Calculated properties

Zr5Sn3Si (P63/mcm) by DFT (r2SCAN) -> CIELAB lightness 76, CIE 1976 a* coordinate 1, yellowness (b*) 5, CIELAB chroma C* 5
ScIrZnGa (F-43m) by DFT (r2SCAN) -> volumetric mass density 9.98 g/cm³, E_hull (compound itself excluded from the hull) 195 meV/atom, E_coh 4.43 eV per atom, DOS at the Fermi level 0.45 per eV per atom
RbNiBr₃ (P6₃/mmc), (112̄0) surface plane, terminated by Br over RbNiBr, from the bulk band edges by r2SCAN+U+rVV10 -> valence band maximum below the vacuum level 6.78 eV
MnNi₆Cu₅ (P2/m) by DFT (r2SCAN) -> plasma frequency ωp 5.34 eV, root-mean-square Fermi velocity 4.03 ×10⁵ m/s, electrical resistivity times electron MFP 8.76 ×10⁻¹⁶ Ω m², ħω_p,min 5.22 eV, largest principal plasma frequency 5.56 eV, resistivity × MFP along the best axis 7.65 ×10⁻¹⁶ Ω m²
Y₃InO₆ (Cmc2₁) by DFT (r2SCAN) (remark: signs depend on the cell's orientation) -> ionic contribution to the Pockels coefficient r23 4.83 pm/V, ionic contribution to the Pockels coefficient r33 3.35 pm/V, ionic contribution to the Pockels coefficient r13 -1.47 pm/V, ionic contribution to the Pockels coefficient r51 -0.35 pm/V, ionic contribution to the Pockels coefficient r42 0.00 pm/V
ScCu₈Ga₃ (P3m1) by DFT (r2SCAN) -> EFG tensor eigenvalue Vzz for Sc -1.06 ×10²¹ V/m², ηQ(Sc) 0.00, absolute value of the nuclear quadrupole coupling constant of scandium 5.63 MHz, highest ν_NQR(Sc) 1.21 MHz
NaTlAu2Te2 (P-3m1) by r2SCAN+rVV10 -> reflectance at 450 nm 41 %, reflectance at 550 nm 38 %, reflectance at 633 nm 34 %, reflectance at 650 nm 33 %
LaRh₃ (R3̄m), neutral V_La, site 6c at 0 0 0.14, La-rich by DFT (r2SCAN) -> formation energy without structural relaxation 4.84 eV, total magnetic moment change ΔM 0.0 μ_B
PaPu₆O₁₂ (R3̄) by r2SCAN+U -> formation enthalpy -3.67 eV per atom
La₃Au₃Sb₄ (I4̄3d), (2 1 1) surface plane, terminated by Sb over La, from the bulk band edges by hybrid DFT (HSE06) -> surface electron affinity χ 3.37 eV
Li₃FeAl₂O₆ (I4̄2d), neutral V_O, O-rich by r2SCAN+U -> E_form 5.94 eV
CsPbCuF6 (Imma) by r2SCAN shifted to the HSE06 gap -> calculated absorption threshold measured from the band-gap energy 0.09 eV, E_onset (direct absorption, α = 10/μm) 2.25 eV, direct-transition absorption coefficient α(589 nm) 3.4 per μm, limiting efficiency of a 0.5-micrometre-thick solar cell based on the direct absorption spectrum 25.7 %
InGa3P3Sb (Pmm2), As substituting for Sb, 1 in 4 by DFT (PBEsol) -> near-Fermi-level density of states (DOS, window half-width ≈ 0.4 eV) 0.030 states/eV per atom
Ni₄ZnAl₃ (P4/mmm) by DFT (r2SCAN) -> dip position in the reflection spectrum 490 nm, dip reflectance 38 %
Bi₃In₅S₁₂ (C2/m), neutral V_Bi, site 4i at 0.45 0 0.29, Bi-rich by DFT (r2SCAN) -> formation energy without structural relaxation 4.67 eV, total magnetic moment change ΔM 1 μ_B
CoPdAs (F-43m) by SOGGA -> formation enthalpy -0.17 eV per atom
Mg₂CdZn₂Se₅ (R3m) by DFT (PBEsol) -> average volume per atom 25.0 Å3/atom
Ba₅AuP₂O (Cmc2₁) by r2SCAN+rVV10 -> average volume per atom 30.6 Å3/atom
La₇In₃ (Immm) by DFT (r2SCAN) -> density of states at the Fermi level 0.99 per eV per atom
WFe₁₅ (Pm3̄m) by DFT (r2SCAN) -> volumetric mass density 8.98 g/cm³, E_hull (compound itself excluded from the hull) 33 meV/atom, E_coh 4.84 eV per atom, DOS at the Fermi level 0.69 per eV per atom
MgS (R3m), F_S, site 3a at 0 0 0.53 by hybrid DFT (HSE06) -> charge-state transition level (+/0) referenced to the VBM 3.73 eV, charge-state transition level (+/0) under the CBM 0.80 eV, charge-state transition level (0/-) referenced to the VBM 3.91 eV, charge-state transition level (0/-) under the CBM 0.62 eV
Li₄CaCu₃F₁₂ (Im3̄) by r2SCAN+U -> formation enthalpy -2.75 eV per atom
glassy Ta₂O₅-SiO₂-HfO₂ (molar ratio 28.2:39.7:32.1) by r2SCAN+rVV10 (remark: a learned potential made the glass) -> high-frequency dielectric constant ε∞ 3.54, relative permittivity εr (static) 14.4
CuZn₂TeO₆ (P2₁/c) by r2SCAN+U -> mean local plus induced spin moment per Cu atom 1 μ_B
BeCdSn₂As₄ (I4̄), (0 0 1) surface plane, terminated by a half-occupied layer of CdSn over 2 As, from the bulk band edges by hybrid DFT (HSE06) -> valence band maximum below the vacuum level 4.40 eV
CsTl2ZnF5 (I4/mcm) by hybrid DFT (HSE06) -> calculated band gap 4.23 eV
Rb₂Pb₂TeO₆ (C2/m) by DFT (r2SCAN) -> formation enthalpy -1.35 eV per atom
AlₓGa₁₋ₓN (x = 0.1875)/AlₓGa₁₋ₓN (x = 0.5625) heterojunction, pseudomorphic on GaN(0001) by HSE06 with spin–orbit coupling (remark: this method failed a lab check: barrier for holes) -> valence band offset ΔEv (positive if lower in Al₀.₅₆₂₅Ga₀.₄₃₇₅N) 0.197 eV
B20 MnSi (P213), dilute B solute on Si's site by DFT (r2SCAN) (remark: with a chemical potential of -0.14 eV for the replaced atom) -> solution enthalpy referenced to the pure solute element 1.26 eV
TlAgPbF₆ (P4₂nm) by hybrid DFT (HSE06) -> calculated band gap 3.43 eV
W₃Ge (P4/mmm), on the lattice of V3Ge by DFT (r2SCAN) -> basal-plane ρλ 6.426 10⁻¹⁶ Ω m², ρ0λ along c 7.288 10⁻¹⁶ Ω m²
Ca₃Pt₃Zn (Cmcm) by DFT (r2SCAN) -> bulk elastic modulus 78 GPa